DFT results

Q: What does SevenNet-l3i5 (machine-learned potential) give for PbSrHf2O6 (P-6m2)?
A: The unit cell volume is 158.5 Å³ and the number of atoms in the cell is 10.

Q: What does DFT (r2SCAN) give for Al1 Ca1 Ga1 Si1 (P-3m1, no. 164)?
A: The unit cell volume (Z = 2) is 173.9 Å³.

Q: What does r²SCAN+rVV10 give for Ag3 Ba2 C8 (R-3m, no. 166)?
A: The unit cell volume (hexagonal axes) is 668.5 Å³ and the number of formula units Z is 3.

Task: estimate the DFT (r2SCAN) result for Hf1 In1 Sc2 (P4/mmm, no. 123).
Answer: unit cell volume 91.13 Å³ and number of atoms in the cell 4